Calculated properties

formula; space group; theory; bulk modulus [GPa]
Mg3Mn3O4(BO3)2; P1; r2SCAN+U; 160
Sc2AsSe; Pmmn; r2SCAN; 88